{"compound": "TlZnScCl6", "space_group": "P-31c", "method": "r2SCAN+rVV10", "quadrupole coupling size (Cl) [MHz]": 13.2, "highest NQR line (Cl) [MHz]": 6.73}
{"compound": "ZnIrTaO6", "space_group": "P4_2nm", "method": "r²SCAN", "quadrupole coupling size (Ta) [MHz]": 1123, "highest NQR line (Ta) [MHz]": 231}
{"compound": "ZrCuSiAs-type LaMnAsO", "method": "r²SCAN", "quadrupole coupling size (Mn) [MHz]": 16.3, "highest NQR line (Mn) [MHz]": 4.90, "field gradient Vzz (As) [×10²¹ V/m²]": -2.95, "field gradient's asymmetry (As)": 0.00, "quadrupole coupling size (As) [MHz]": 22.2, "highest NQR line (As) [MHz]": 11.1}
{"compound": "BaCoP", "space_group": "P2_1/c", "method": "r²SCAN", "quadrupole coupling size (Co) [MHz]": 59.7, "highest NQR line (Co) [MHz]": 12.0, "field gradient Vzz (P) [×10²¹ V/m²]": 3.15, "field gradient's asymmetry (P)": 0.37}